DFT results

When molybdenite (MoS$_{2}$) (P6$_{3}$/mmc) is calculated with rev-vdW-DF2, the barrier to sliding is 2.52 meV/Å² and the barrier to sliding, at the harder gap if there are two is 2.52 meV/Å².